Computed values

[r²SCAN] Fe3Pd4Au (P4/mmm): site magnetic moment (max.) = 3.47 μ_B, saturation magnetization = 1.13 T, absolute DOS spin polarization at EF = 62 %, ferromagnetic stabilization energy relative to the lowest competing magnetic order = 12 meV per magnetic atom